DFT-r2SCAN run on stoichiometric Pt3In2 finished: relative volume of formation = -4.19 %, formation enthalpy = -281.0 kJ/mol, decomposition energy (compound minus competing phases) = -29.0 kJ/mol
DFT-r2SCAN run on Ni3Sn with Pb substituted for 1 of the 6 Sn atoms finished: relative volume of formation = -15.2 %, formation enthalpy = -0.1016 eV/atom, decomposition energy (compound minus competing phases) = 0.037 eV/atom
DFT-r2SCAN run on CoSn with 4/12 of the Co sublattice occupied by Pt and 2/12 of the Sn sublattice by Pb (remark: it fails the test of stability) finished: relative volume of formation = -9.76 %, formation enthalpy = -0.1082 eV/atom, decomposition energy (compound minus competing phases) = 0.1549 eV/atom
DFT-r2SCAN run on stoichiometric Au2Pb finished: relative volume of formation = -2.11 %, formation enthalpy = -17.88 kJ/mol, decomposition energy (compound minus competing phases) = -6.06 kJ/mol, E-modulus = 58.300 GPa, bulk modulus B = 92.9 GPa, shear modulus (μ) = 20.9 GPa
DFT-r2SCAN run on stoichiometric Ag5Zn8 finished: relative volume of formation = -0.829 %, formation enthalpy = -44.6 kJ/mol, decomposition energy (compound minus competing phases) = -14 kJ/mol, E-modulus = 151 GPa, bulk modulus B = 104 GPa, shear modulus (μ) = 60 GPa
DFT-r2SCAN run on Cu3Sn with 12/30 of the Cu sublattice occupied by Zn and 1/10 of the Sn sublattice by Sb (remark: it fails the test of stability) finished: relative volume of formation = -2.82 %, formation enthalpy = 0.0434 eV/atom, decomposition energy (compound minus competing phases) = 0.12 eV/atom
DFT-r2SCAN run on stoichiometric Ni2Ga finished: relative volume of formation = -14.63 %, formation enthalpy = -87.27 kJ/mol, decomposition energy (compound minus competing phases) = 8.85 kJ/mol, E-modulus = 170.600 GPa, bulk modulus B = 190.8 GPa, shear modulus (μ) = 63.1 GPa
DFT-r2SCAN run on Cu2Al3 with Fe substituted for 3 of the 8 Cu atoms finished: relative volume of formation = 1.39 %, formation enthalpy = -0.2320 eV/atom, decomposition energy (compound minus competing phases) = -0.0203 eV/atom
DFT-r2SCAN run on AuSn with Cu substituted for 3 of the 10 Au atoms finished: relative volume of formation = 0.00745 %, formation enthalpy = -0.157 eV/atom, decomposition energy (compound minus competing phases) = -0.0026 eV/atom
DFT-r2SCAN run on PdSn3 with 4/8 of the Pd sublattice occupied by Pt and 12/24 of the Sn sublattice by Zn (remark: it fails the test of stability) finished: relative volume of formation = 4.97 %, formation enthalpy = -0.323 eV/atom, decomposition energy (compound minus competing phases) = 0.027 eV/atom
DFT-r2SCAN run on Pd2Sn with Cu substituted for 2 of the 16 Pd atoms finished: relative volume of formation = -11.8 %, formation enthalpy = -0.500 eV/atom, decomposition energy (compound minus competing phases) = 0.030 eV/atom
DFT-r2SCAN run on stoichiometric Cu2Sb finished: relative volume of formation = -11.1 %, formation enthalpy = 8.58 kJ/mol, decomposition energy (compound minus competing phases) = 8.7 kJ/mol